Calculated properties

cubic Ta₂CoRu [Fm-3m] was studied in DFT (r2SCAN), where its unit cell volume (16 atoms) equals 243.2 Å³.
RbCsAg3AuSb2 [Cm] was studied in HISS+SOC, where its unit cell volume (16 atoms) equals 620.8 Å³.
A15 trivanadium silicide was studied in r²SCAN+D4, where its unit cell volume (8 atoms) equals 101.6 Å³.
trigonal Cd₄Hg₂S₃Se₃ [P3m1] was studied in PET-OMat-S (machine-learned potential), where its unit cell volume equals 339.6 Å³ and its number of formula units Z equals 1.
Lu3GaC [Pm-3m] was studied in DFT (PBEsol), where its unit cell volume (Z = 1) equals 100.6 Å³ and its volume per atom equals 20.12 Å³.
Within DFT (r2SCAN), orthorhombic SrPd₃B [Imma] is found to have a unit cell volume of 365.0 Å³ and a number of atoms in the cell of 20.
Within DFT (r2SCAN), tetragonal Ba₂AuP [I4/mmm] is found to have a unit cell volume of 244.3 Å³ and a number of atoms in the cell of 8.
Within r²SCAN+D4, trigonal antimony telluroiodide [P3m1] is found to have a unit cell volume of 110.4 Å³, a number of atoms in the cell of 3 and a volume per atom of 36.80 Å³.
SrNi2Ge2 [I4/mmm] was studied in r²SCAN+SOC, where its unit cell volume equals 178.3 Å³ and its number of formula units Z equals 2.
LiNdTe5Se [Pmmn] was studied in vdW-DF3-opt2, where its unit cell volume equals 468.6 Å³ and its number of atoms in the cell equals 16.
Within PET-MAD-S 1.6 (machine-learned potential), monoclinic Hf₂WTiO₈ [C2/m] is found to have a unit cell volume of 282.2 Å³ and a number of atoms in the cell of 24.
Within DFT (r2SCAN), tetragonal RbCdScN₂ [P-4m2] is found to have a unit cell volume (5 atoms) of 106.1 Å³ and a volume per atom of 21.23 Å³.